formula & space group & theory & conduction-band density-of-states effective mass [m₀] & conduction band effective density of states N_c at room temperature [cm^-3] & gap to the next-higher conduction band [eV] & valence-band hole effective mass [m₀] & hole density-of-states effective mass [m₀] & hole effective density of states (Nv) at room temperature [cm^-3] \\
\hline
NaLi₃GeO₄ & No. 88 & r²SCAN & 0.51 & 9.2e+18 & 1.75 & 11 & 9.6 & 7.5e+20 \\